With r²SCAN, we obtain for WRh4Pt4 (I4/mmm, No. 139) a R at λ = 450 nm of 71 %, a R at λ = 550 nm of 73 %, a R at λ = 633 nm of 72 % and a R at λ = 650 nm of 72 %.